First-principles data

LiTaF6 (Fm-3m) by r²SCAN with spin–orbit coupling -> spin-splitting coefficient α for conduction electrons 0.00 eV Å